Calculated properties

Q: What does DFT (PBEsol) give for AuRb4I2Cl in P2/m?
A: The calculated Eg (direct) is 3.399 eV.

Task: estimate the r²SCAN+rVV10 result for (BBrCl2)(BBr3) in Pm.
Answer: a-axis hole effective mass 1.5 m_e and effective mass of holes along c* 1.8 m_e

Task: estimate the r²SCAN+rVV10 result for Tm2H2BrCl3 in P3m1.
Answer: CBM effective mass 0.97 m_e

Q: What does DFT (r2SCAN) give for intermetallic Sc4CoNi2Au in R-3m?
A: The dNN(Sc–Ni) is 2.65 Å, the dNN(Sc–Co) is 2.69 Å and the dNN(Sc–Au) is 2.83 Å.

Q: What does DFT (r2SCAN) give for scandium zirconium nitride (Sc3Zr2N5) in C2/m?
A: The calculated bandgap energy is 0.0 eV.

Q: What does DFT (r2SCAN) give for zirconium palladium silicide (ZrPdSi) in P21/m?
A: The zirconium 4d density of states at the Fermi energy per eV per zirconium atom is 0.55, the palladium 4d density of states at the Fermi energy per eV per palladium atom is 0.15 and the silicon 3p density of states at the Fermi energy per eV per silicon atom is 0.12.

Q: What does hybrid DFT (HSE06) give for Sn3Si3C4Ge2 in P3m1 (at p = 4 GPa)?
A: The DOS near EF (about ±0.4 eV) is 0.117 states/eV per atom.

Task: estimate the HSE06 + spin-orbit coupling result for electrons in mercury cadmium telluride (HgCd4Te5) in R3m.
Answer: Seebeck coefficient at 600 K and a carrier concentration of 1e+18 cm⁻³ -261 uV/K and Seebeck coefficient at 600 K and a carrier concentration of 1e+19 cm⁻³ -106 uV/K

Q: What does HSE06 + spin-orbit coupling give for holes in strontium cadmium arsenide (Sr2CdAs2) in Cmc21?
A: The Seebeck coefficient at room temperature and a carrier concentration of 1e+18 cm⁻³ is 410 uV/K, the Seebeck coefficient at room temperature and a carrier concentration of 1e+19 cm⁻³ is 224 uV/K, the Seebeck coefficient at room temperature and a carrier concentration of 1e+20 cm⁻³ is 98 uV/K and the Seebeck coefficient at room temperature and a carrier concentration of 1e+21 cm⁻³ is 36 uV/K.

Q: What does hybrid DFT (HSE06) give for Ge3SnSeTe3 in P4/mmm?
A: The lowest optical phonon frequency at Γ (imaginary shown as negative) is -122.9 cm⁻¹.

Q: What does mBEEF give for the (010) surface of AcCN2F in P21/m (12.3 Å film) (remark: doubtful: it includes the strain energy of another functional's geometry)?
A: The surface energy γ is 0.6 J m-2.

Q: What does r²SCAN+rVV10 give for Ba6BiSb2I3 in C2/m?
A: The principal component of the electric field gradient at the bismuth site is 11.9 ×10²¹ V/m², the ηQ(Bi) is 0.08, the magnitude of the Bi quadrupole coupling constant is 121 MHz, the max. NQR freq. (Bi) is 20.2 MHz, the principal component of the electric field gradient at the antimony site is 5.12 ×10²¹ V/m² and the ηQ(Sb) is 0.05.

Q: What does hybrid DFT (HSE06) give for a substitutional Cl impurity at the O site (Cl_O) in C2H5NaO6P2Zn in P21/c (Wyckoff 4e, x = 0.38, y = 0.54, z = 0.08)?
A: The (+1/-1) CTL above the VBM is 4.03 eV and the (+1/-1) CTL below the CBM is 2.55 eV.

Task: estimate the MACE-MPA-0 (machine-learned potential) result for MnFeB2 in Amm2 (+1.5% biaxial strain in the (001) plane).
Answer: V/N 8 Å³ per atom

Q: What does DFT (r2SCAN) give for gallium aluminum antimonide (GaAl4Sb5) in Imm2?
A: The refractive index na (E ∥ a) is 3.315, the refractive index for light polarized along the b axis is 3.298 and the refractive index for polarisation parallel to the c-axis is 3.303.

Q: What does r²SCAN with HSE06 band edges give for a substitutional Fe impurity at the Zn site (Fe_Zn) in barium zinc oxide (BaZn2O3) in Immm?
A: The (+2/+1) CTL above the VBM is 0.87 eV, the (+2/+1) CTL below the CBM is 2.28 eV, the (+1/0) CTL above the VBM is 2.52 eV and the (+1/0) CTL below the CBM is 0.63 eV.